DFT results

At the r²SCAN with HSE06 band edges level, the point defect Y(Sr) in tetragonal SrZnF4 in No. 88 shows a trap level Et − Ev (+/0) of 6.33 eV and a trap depth Ec − Et (+/0) of 1.27 eV. At the r²SCAN+rVV10 level, Ba4Co2Se4I5 in I4/m shows a magnetization of 0.023 T. At the HSE06 hybrid DFT level, a cubic ZnSe(110)/cubic ZnS(110) stack shows a valence-band offset (film minus the substrate) of 0.72 eV. According to r²SCAN+rVV10, Pm-3m YAg(100) on Fm-3m Ir(100) has a work of interfacial separation of 4.90 J m-2, a smallest cross-interface atomic separation of 2.52 Å and a ΔΦ (film relative to the substrate) of -2.42 eV.